DFT results

formula  symmetry  theory  unit cell volume (6 atoms) [Å³]
cesium gold telluride (CsAuTe)  Pmma, orthorhombic  DFT-r2SCAN  246.0